DFT results

formula, space group, case, functional, frequency below which heat is carried in 100 nm grains (50%) [cm-1], frequency below which heat is carried in 100 nm grains (90%) [cm-1]
CuMn2InSe4, I-42m, at 300 K, r2SCAN+rVV10, 40, 92